Calculated properties

Task: estimate the DFT-r2SCAN result for BaCuZn2 [R-3m].
Answer: mean Bader charge on barium atoms 1.13 e, mean Bader charge on copper atoms -0.53 e and mean Bader charge on zinc atoms -0.30 e

Task: estimate the r²SCAN+rVV10 result for MgHgCd2S4 [I-42m] (at 300 K).
Answer: median mean free path of heat carriers 42 nm, median velocity of the phonons responsible for heat conduction 1.5 km s⁻¹ and median τ of heat-carrying phonons 23 ps

Q: What does DFT-r2SCAN give for SrZnOS [Pca21]?
A: The electron effective mass along b is 0.26 m_e, the me* along c is 0.37 m_e and the a-axis electron effective mass is 0.39 m_e.

Task: estimate the DFT-r2SCAN result for TaFe [Pm-3m].
Answer: atomic volume 14.3 Å3/atom

Task: estimate the DFT-HSE06 result for PtS [P42/m] (under biaxial strain of -0.75% in the (001) plane).
Answer: lattice constant a 6.383 Å, c-axis lattice parameter 6.639 Å, crystal density 11.15 g/cm^3, mean NN distance 2.314 Å, minimum first-shell coordination distance d_min of S 2.303 Å and largest S–ligand distance in the first coordination shell 2.341 Å
Measurements on unstrained PtS (P42/mmc) find a density of 10.04 g/cm³ (300 K).

Task: estimate the DFT-r2SCAN result for Ti2MnFeIr2Ga2 [P-4m2].
Answer: unsigned on-site spin magnetic moment (Mn, w/ SOC) 3.64 μ_B and total spin magnetic moment with spin-orbit coupling 3.13 μB per formula unit

Q: What does DFT-PBEsol give for MgZnW2O8 [P2]?
A: The directionally averaged hole effective mass (harmonic mean) is 2.269 m_e, the VRH shear modulus G is 62.49 GPa, the Young's modulus E in the Hill approximation is 164.9 GPa, the VRH Poisson's ratio is 0.319 and the longitudinal wave velocity of the polycrystalline aggregate is 5.646 km s⁻¹.

Task: estimate the SevenNet-l3i5 (machine-learned potential) result for ZnIrBr6 [R-3].
Answer: bulk modulus K 26 GPa

Task: estimate the DFT-r2SCAN result for the Mössbauer signal from 119Sn nuclei in Sc2SnO2 [I4/mmm].
Answer: δIS (Sn, rel. to CaSnO3 or SnO2) 2.26 mm/s, ΔEQ(Sn) 2.66 mm/s, principal EFG component Vzz at the Sn site -32.1 ×10²¹ V/m² and asymmetry parameter η of the Sn EFG tensor 0.00

Task: estimate the DFT-r2SCAN result for Y4MgRh2Cu [P4/mmm].
Answer: mean ε2 over 800–2500 nm (interband only, no Drude term) 25

Q: What does r²SCAN+D3(BJ) give for TaReS2Se2 [P3m1]?
A: The formation enthalpy is -0.71 eV atom⁻¹.

Q: What does DFT-PBEsol give for HfGaAl [P4/nmm]?
A: The bulk modulus K is 119 GPa.

Q: What does DFT-r2SCAN give for Cu3TaTeSe3 [R3m] (at 300 K)?
A: The κ_lat (a axis) is 4.3 W m-1 K-1, the lattice thermal conductivity κl in the b direction is 4.3 W m-1 K-1 and the lattice part of the thermal conductivity along c is 4.7 W m-1 K-1.

Task: estimate the r²SCAN with HSE06 band edges result for S on Se's site in Ag2PSe3 [P212121] (site 4a at 0.24 0.2 0.79, in the growth that favours it most) (remark: further charges may be stable).
Answer: defect formation energy ΔHD,q (q = 0, EF = EV) 0.05 eV, defect formation energy ΔHD,q (q = -1, EF = EV) 1.87 eV and defect formation energy ΔHD,q (q = -2, EF = EV) 3.56 eV

Task: estimate the DFT-r2SCAN result for Hf2NbMn [P4/mmm].
Answer: mean Mn spin moment together with the spin it induces in its surroundings 3.29 μ_B

Q: What does DFT-HSE06 give for ScHfNi2Sb2 [I-42d]?
A: The computed Eg^SOC is 0.00 eV.

Q: What does DFT-r2SCAN give for Tl3TiOF5 [P1]?
A: The electron effective mass m* is 7.60 m_e.

Q: What does r²SCAN+rVV10 give for AuIn5Te8 [C2] (absolute temperature 300 K)?
A: The phononic part of the thermal conductivity is 0.90 W m-1 K-1, the phonon thermal conductivity of the isotopically pure crystal is 0.90 W m-1 K-1, the polycrystalline lattice thermal conductivity (100 nm grain size) is 0.63 W m-1 K-1, the lattice contribution to the thermal diffusivity is 0.78 mm²/s, the heat capacity at constant volume (Cv) is 1.16 MJ/(m³ K) and the heat-capacity-weighted anharmonic linewidth (% of frequency) is 2.3.

Task: estimate the DFT-PBEsol result for Y2Hf2N3 [C2/m].
Answer: formation enthalpy -1.64 eV atom⁻¹

Q: What does DFT-r2SCAN give for ScCu2Zn [Fm-3m]?
A: The electron occupation of the 3d subshell per scandium atom is 2.2, the normalized first moment of the occupied Sc 3d projected density of states about EF is -2.11 eV, the electron occupation of the 3d subshell per copper atom is 9.7, the normalized first moment of the occupied Cu 3d projected density of states about EF is -3.29 eV, the electron occupation of the 3d subshell per zinc atom is 10 and the normalized first moment of the occupied Zn 3d projected density of states about EF is -7.20 eV.

Task: estimate the DFT-HSE06 result for the Y_Zr–Ga_Zr pair in monoclinic ZrO2 [P21/c] (remark: the host may rearrange around Ga_Zr–Y_Zr(0)).
Answer: μ_spin(q = 0) 0 μ_B

Task: estimate the DFT-HSE06 result for Sr2CAs2ClBr [Cm] (uniaxially strained by -1% along [010]) (remark: without LO-TO splitting).
Answer: highest Γ-point phonon frequency 1117 cm^-1

Q: What does DFT-r2SCAN give for stannite-type Cu2ZnSiTe4 (temperature: 300)?
A: The largest eigenvalue of κ_lat (r2SCAN, phonon BTE, T = 300 K) is 9.22 W m-1 K-1, the isotopically pure average lattice thermal conductivity at 300 K (r2SCAN, BTE) is 8.82 W m-1 K-1, the four-phonon contribution to the total scattering rate of heat-carrying phonons at 300 K (BTE, r2SCAN) is 15.3 %, the Λ50 at 300 K (phonon BTE, r2SCAN) is 141.4 nm, the lattice thermal conductivity along the a axis at 300 K from the Boltzmann transport equation with r2SCAN is 9.22 W m-1 K-1 and the lattice contribution to the thermal conductivity along b at 300 K (Boltzmann transport, r2SCAN meta-GGA) is 9.22 W m-1 K-1.

Q: What does DFT-r2SCAN give for SrRhIrSn2 [P4/nmm]?
A: The ε″ (interband, 0.5 eV) is 80, the ε″ (interband, 0.75 eV) is 54, the ε″ (interband, 1 eV) is 35, the ε″ (interband, 1.25 eV) is 33, the ε″ (interband, 1.5 eV) is 22 and the ε″ (interband, 2 eV) is 13.

Task: estimate the r²SCAN+rVV10 result for In2GaBi [P4/mmm].
Answer: unscreened plasma energy of the conduction electrons 8.77 eV, unscreened plasma energy (minimum over polarisation directions) 7.51 eV, lowest-energy plasmon 11.95 eV, LSPR quality factor −ε′/ε″ (λ = 633 nm) 1.6, solar-weighted absorptance of an optically thick sample 15 % and VLT (10 nm film) 11 %

Task: estimate the DFT-r2SCAN result for the (010) surface plane of HgGa2Se2 [C2/m] (film thickness 9.3 Å) (remark: doubtful: it includes the strain energy of another functional's geometry).
Answer: γ_surf 0.53 J m⁻²

Q: What does DFT-r2SCAN give for Er(SeO3)Cl [Pnma] (remark: 4f levels left out)?
A: The E_hull is 0.0 meV per atom and the crystal density is 5.05 g/cm^3.

Q: What does r²SCAN with HSE06 band edges give for a V_S center in arsenopyrite-type RuSbS?
A: The zero-phonon line energy E_ZPL for capture of a hole by the defect with charge -2 is 0.89 eV, the lattice reorganization energy λ (h⁺ capture, initial q = -2) is 0.13 eV, the ⟨ħω⟩ (h⁺ capture, initial q = -2) is 27 meV and the emission maximum assuming radiative hole capture by a center of charge -2 is 0.76 eV.

Task: estimate the DFT-HSE06 result for GaScIn2N4 [Cmmm].
Answer: computed minimum vertical band gap 1.987 eV

Q: What does r²SCAN+rVV10 give for P63/mmc Ho(0001) on Fm-3m TaN(100)?
A: The work per unit area to separate the interface into two free surfaces is 3.10 J m⁻², the shortest interatomic distance across the interface is 2.28 Å and the ΔΦ (Ho relative to TaN) is 0.404 eV.

Task: estimate the WC result for L12 Fe3Ga [Pm-3m] (uniaxially strained by -2.25% along [111]).
Answer: D(E) averaged from about 0.2 eV below to about 0.2 eV above EF 0.599 states/eV per atom, mean magnitude of the group velocity on the Fermi surface 2.541 10⁵ m/s, spin polarisation of the electronic states near the Fermi level 6.63 %, max. atomic spin moment ms 2.232 μ_B, MAE per atom (> 0 for easy axis) -0.018 meV per atom and K_MCA (> 0 for an easy axis) -0.248 MJ/m³
Measurements on unstrained Fe3Ga (Fm-3m) find an ordered moment of 2.18 μB (for Fe, 298 K, site D).

Task: estimate the DFT-HSE06 result for the V_O–F_O pair in hexagonal La2O3.
Answer: pair binding energy for (F_O-V_O)[+3] from F_O[+1] + V_O[+2] (positive = bound) -0.42 eV, pair binding energy for (F_O-V_O)[+2] from F_O[+1] + V_O[+1] (positive = bound) -0.28 eV and pair binding energy for (F_O-V_O)[+1] from F_O[+1] + V_O[0] (positive = bound) -0.19 eV